First-principles data

Task: estimate the r2SCAN result for Ba5Mg4Au4 [C2/m].
Answer: volumetric mass density 5.77 g/cm3, energy above the convex hull of competing phases 17 meV/atom, energy of cohesion 2.90 eV per atom and density of states at the Fermi level 0.71 per eV per atom

Q: What does r²SCAN+D4 give for Pt2Al2GeO5(OH) [P3m1]?
A: The volumetric mass density is 8.41 g/cm3 and the density of states at the Fermi level is 0.175 per eV per atom.

Q: What does r2SCAN give for Si3As2S3 [C2]?
A: The volumetric mass density is 3.10 g/cm3, the energy above the convex hull of competing phases is 61 meV/atom and the energy of cohesion is 4.00 eV per atom.

Task: estimate the r²SCAN+U result for K3Li2Ti2F11 [P4mm].
Answer: volumetric mass density 3.15 g/cm3 and energy above the convex hull of competing phases 43 meV/atom

Q: What does a learned potential give for amorphous silicon tantalum titanium oxide (Ta/(Si+Ta+Ti) = 0.19, Ti/(Si+Ta+Ti) = 0.05)?
A: The specific mass is 3.133 g/cm3, the atomic number density is 63.741 atoms/nm³ and the ⟨CN_cation⟩ is 4.223.

Task: estimate the r2SCAN result for C15 TiCo2.
Answer: volumetric mass density 7.36 g/cm3, energy of cohesion 4.94 eV per atom and density of states at the Fermi level 0.72 per eV per atom

Q: What does r²SCAN+rVV10 give for a-Si-B-Mg-O-N (cation ratio Si:B:Mg = 52:37:11, N/(N+O) = 0.17) (remark: a learned potential made the glass)?
A: The gravimetric density is 2.329 g/cm3, the E is 68.451 GPa, the ⟨CN_cation⟩ is 3.677, the mean bond length ⟨d⟩ is 1.624 Å and the ΔEf is -2.437 eV per atom.

Q: What does r2SCAN give for Ba6InBiSb [P-6]?
A: The volumetric mass density is 5.255 g/cm3, the average distance from each atom to its closest neighbor is 3.617 Å, the lattice parameter a is 9.233 Å, the unit cell dimension c is 5.434 Å and the mean distance between the indium site and the 9 closest atoms is 3.702 Å.

Q: What does r²SCAN+rVV10 give for LiV2Mo2O8(AsO4) [P21/c]?
A: The volumetric mass density is 3.74 g/cm3, the energy above the convex hull of competing phases is 60 meV/atom and the energy of cohesion is 5.54 eV per atom.

Task: estimate the r²SCANh result for Co8RuGe8Te7 [P1].
Answer: volumetric mass density 8.16 g/cm3 and energy above the convex hull of competing phases 215 meV/atom

Q: What does r²SCAN+rVV10 give for AgZn2InSe4 [P-3m1]?
A: The volumetric mass density is 6.18 g/cm3, the energy above the convex hull of competing phases is 37 meV/atom and the energy of cohesion is 3.13 eV per atom.

Task: estimate the r²SCAN+rVV10 result for RhIrS3 [Pca21].
Answer: volumetric mass density 8.31 g/cm3, energy above the convex hull of competing phases -1 meV/atom and energy of cohesion 5.11 eV per atom